{"formula": "Rh₄YbSr", "sg": "F4̄3m", "xc": "r2SCAN meta-GGA", "theoretical band gap Eg [eV]": 0.0}
{"formula": "ordered Sc₀.₅Ga₀.₅N", "sg": "P3m1", "case": "+2% biaxial strain in the (0001) plane", "xc": "DFT (PBEsol)", "theoretical band gap Eg [eV]": 1.7}
{"formula": "SnBr₄", "sg": "I4/mmm", "xc": "HSE06@PBE", "theoretical band gap Eg [eV]": 1.1}
{"formula": "AgLiF₂", "sg": "Pmn2₁", "xc": "HSE06@PBE", "theoretical band gap Eg [eV]": 2.9}
{"formula": "ZnIrLaAs₂", "sg": "P4/nmm", "xc": "r2SCAN meta-GGA", "theoretical band gap Eg [eV]": 0.0}
{"formula": "AlCd₂Li₂P₃", "sg": "Imm2", "xc": "r2SCAN meta-GGA", "theoretical band gap Eg [eV]": 1.7}
{"formula": "Zn₃Ni", "sg": "P4/mmm", "xc": "DFT-LDA", "theoretical band gap Eg [eV]": 0.0}
{"formula": "RuMn", "sg": "Pnma", "xc": "r2SCAN meta-GGA", "theoretical band gap Eg [eV]": 0.0}
{"formula": "InSBr", "sg": "Pmmn", "xc": "HSE06 hybrid DFT", "theoretical band gap Eg [eV]": 2.6}
{"formula": "CrCsF₆", "sg": "R3̄", "xc": "HSE06 hybrid DFT", "theoretical band gap Eg [eV]": 2.8}
{"formula": "Bi₄Ba₃Te₆F₆", "sg": "R3̄m", "xc": "HSE06 hybrid DFT", "theoretical band gap Eg [eV]": 1.1}
{"formula": "ZnS", "sg": "F-43m", "case": "on the lattice of ZnSe", "experiment": "unstrained ZnS (sphalerite, F-43m): band gap 3.7 eV (0 K)", "xc": "B3LYP", "theoretical band gap Eg [eV]": 2.9}